Computed values

compound, symmetry, system, functional, energy of cleavage [J/m^2]
C, R-3m, "nanosheet, 3-layer stack", LDA, 0.09
Bi2Sb2Se3Te3, Cm, "nanosheet, 2-layer stack", r2SCAN+D3(BJ)-ATM, 0.26
ZrSnS4, C2/m, "nanosheet, 2-layer stack", rev-vdW-DF2, 0.30
β-GaSe, P6_3/mmc, "nanosheet, thickness 1 layer", r2SCAN+D3(BJ), 0.26
GeSSe, P3m1, "nanosheet, thickness 1 layer", PBE+D3(BJ), 0.37
WTeSe, C2/m, "nanosheet, 2-layer stack", rev-vdW-DF2, 0.35
hexagonal MoTe2, -, "nanosheet, 2-layer stack", rev-vdW-DF2, 0.37
NiNb2S5, Cmcm, "nanosheet, 2-layer stack", PBE+D3(BJ), 0.49
Sn5S7Se3, Cm, "sheet, 2 layers", PET-OMAD-S+D3(BJ) (machine-learned potential), 0.55
ZrTiSe4, P2/m, "nanosheet, 2-layer stack", PBE+D3(BJ), 0.53
Hf2ZrS6, P-31m, "nanosheet, 4-layer stack", PBE+D3(BJ), 0.43
1T-HfS2, P-3m1, "nanosheet, 2-layer stack", LDA, 0.20
α-PbO, P4/nmm, "sheet, 3 layers", rev-vdW-DF2, 0.29
BiSbSeTe2, R3m, "nanosheet, thickness 1 layer", PET-OMAD-S+D3(BJ) (machine-learned potential), 0.70
Bi4SSeTe4, C2/m, "nanosheet, thickness 1 layer", PBE+D3(BJ), 0.42
2H-WS2, P63/mmc, "sheet, 3 layers", rev-vdW-DF2, 0.39
ZrPbPBr, Pmn2_1, "nanosheet, thickness 1 layer", optB88-vdW, 0.39
WSeS, C2/m, "nanosheet, thickness 1 layer", PBE+D3(BJ), 0.56
Sb3GaSe4Te2, Cm, "nanosheet, 2-layer stack", PBE+D3(BJ), 0.45
Bi2Sb2S3Te3, Cm, "nanosheet, 2-layer stack", PBE+D3(BJ), 0.40
3R-NbS2, -, "nanosheet, thickness 1 layer", rev-vdW-DF2, 0.45
Ga3Se2S, Cm, "nanosheet, thickness 1 layer", PBE+D3(BJ), 0.30
Janus SnSSe, -, "nanosheet, 5-layer stack", PBE+D3(BJ), 0.37
HfSSe, P3m1, "nanosheet, 3-layer stack", PBE+D3(BJ), 0.44